DFT results

Q: What does r2SCAN give for BeTe₄Zn₃ (space group No. 115)?
A: The unit-cell volume (Z = 1) is 216.3 Å³.

Q: What does MEAM (force field) give for platinum?
A: The volume of the unit cell is 60.11 Å³ and the number of atoms in the cell is 4.

Task: estimate the PET-OMat-S (machine-learned potential) result for ordered InP₀.₆As₀.₄ (space group No. 119).
Answer: conventional cell volume (20 atoms) 553.8 Å³ and volume per atom 27.69 Å³

Q: What does r2SCAN give for Ag₂AlTi₂ (space group No. 139)?
A: The unit cell volume (Z = 2) is 167.3 Å³.

Q: What does r2SCAN give for Pd₃Zn (space group No. 221)?
A: The cell volume V is 58.16 Å³ and the number of atoms in the cell is 4.

Q: What does PET-OMAD-S (machine-learned potential) give for CuAu-ordered InGaSb2 (space group P-4m2)?
A: The unit cell volume is 126.0 Å³ and the number of formula units Z is 1.

Q: What does SCAN give for rhombohedral KNbO3 (space group R3m)?
A: The unit cell volume (hexagonal axes) is 193.5 Å³, the number of formula units Z is 3 and the volume per atom is 12.90 Å³.

Task: estimate the r2SCAN result for CrMn₄Si₃ (space group No. 140) (remark: doubtful).
Answer: volume of the unit cell (Z = 4) 394.1 Å³ and volume per atom 12.32 Å³

Task: estimate the r2SCAN+rVV10 result for mitrofanovite Pt₃Te₄.
Answer: unit cell volume (hexagonal axes, 21 atoms) 497.3 Å³

Q: What does r2SCAN+rVV10 give for CuIP₄S₃ (space group No. 64)?
A: The unit cell volume (72 atoms) is 1738 Å³ and the volume per atom is 24.14 Å³.

Task: estimate the r2SCAN result for Au₆SnTi (space group No. 12).
Answer: conventional cell volume (Z = 2) 288.2 Å³

Task: estimate the PBEsol result for Co₃GeSi₅ (space group No. 156).
Answer: unit cell volume 115.2 Å³ and number of formula units Z 1

Q: What does PBE+D3(BJ) give for CoNiO₄ (space group No. 166)?
A: The volume of the conventional unit cell (hexagonal axes) is 182.7 Å³, the number of atoms in the cell is 18 and the volume per atom is 10.15 Å³.

Q: What does HSE06 give for AsCu₂KO₄ (space group No. 23)?
A: The conventional cell volume (16 atoms) is 233.6 Å³ and the volume per atom is 14.60 Å³.

Task: estimate the r2SCAN result for AgPd₈ (space group No. 139).
Answer: conventional cell volume (18 atoms) 273.9 Å³

Task: estimate the PBEsol result for CsScSe₂ (space group No. 15).
Answer: volume of the unit cell 599.1 Å³, number of formula units Z 4 and volume per atom 37.44 Å³

Q: What does SCAN give for Al₂InN₄Sc (space group No. 166)?
A: The cell volume (hexagonal axes) is 242.4 Å³ and the number of formula units Z is 3.

Q: What does PBEsol+D3 give for CsKPRb (space group No. 216)?
A: The conventional cell volume is 528.1 Å³ and the number of atoms in the cell is 16.

Q: What does r2SCAN give for BNi₈Pt₈ (space group No. 38)?
A: The unit cell volume is 434.2 Å³, the number of atoms in the cell is 34 and the volume per atom is 12.77 Å³.

Task: estimate the r2SCAN+D3(BJ)-ATM result for CdZn4S2Te3 (space group Cm).
Answer: cell volume V (20 atoms) 509.8 Å³

Task: estimate the PBEsol result for AsBiO₈PSb (space group No. 6).
Answer: unit cell volume (12 atoms) 168.9 Å³ and volume per atom 14.08 Å³

Q: What does r2SCAN+rVV10 give for bismuth oxyselenide (space group No. 15)?
A: The cell volume (Z = 4) is 393.6 Å³ and the volume per atom is 19.68 Å³.

Q: What does r2SCAN give for Hf4Zr2CO2 (space group C2/m)?
A: The volume of the unit cell (18 atoms) is 284.1 Å³.

Q: What does PBEsol give for Ag₂Pt₄S₃Se₃ (space group No. 156)?
A: The conventional cell volume is 226.8 Å³ and the number of formula units Z is 1.

Task: estimate the PBEsol result for D03 triiron aluminide.
Answer: unit cell volume 181.5 Å³ and number of formula units Z 4

Task: estimate the r2SCAN+rVV10 result for Hg₁₀K₆S₂₀Tl₃V (space group No. 5).
Answer: volume of the unit cell 2142 Å³ and number of formula units Z 2

Q: What does HSE12s give for Ag₅CaGa (space group No. 119)?
A: The cell volume (14 atoms) is 277.1 Å³ and the volume per atom is 19.79 Å³.

Q: What does r2SCAN give for TiNb2Mo9 (space group Immm)?
A: The unit cell volume (Z = 2) is 383.0 Å³ and the volume per atom is 15.96 Å³.

Task: estimate the MACE-MPA-0 (machine-learned potential) result for Ca4Cu2SO5 (space group C2/m).
Answer: conventional cell volume 370.7 Å³, number of atoms in the cell 24 and volume per atom 15.45 Å³

Q: What does r2SCAN+rVV10 give for Rb7Sc15S18 (space group R-3)?
A: The unit cell volume (hexagonal axes, Z = 3) is 3498 Å³.

Task: estimate the PET-OMAD-S (machine-learned potential) result for indium monotelluride (space group No. 225).
Answer: unit cell volume 232.3 Å³ and number of atoms in the cell 8

Task: estimate the r2SCAN result for CoInSc₂ (space group No. 123).
Answer: cell volume V (4 atoms) 76.44 Å³ and volume per atom 19.11 Å³